Task: estimate the r2SCAN result for the Mn 2p core level of purpurite (MnPO4) (reference: ferromagnetic MnP, in space group 62).
Answer: initial-state BE shift -0.32 eV